First-principles data

LaIrH5 (Immm, orthorhombic) | DFT (r2SCAN) | heat of formation: -0.60 eV atom⁻¹
Rb2SbClF4 (Cmcm) | DFT (r2SCAN) | heat of formation: -2.55 eV atom⁻¹
CsRbCu2O2 (Amm2) | r2SCAN+rVV10 | heat of formation: -1.06 eV atom⁻¹
Hg2InSe3I (P1, triclinic) | r2SCAN+rVV10 | heat of formation: -0.41 eV atom⁻¹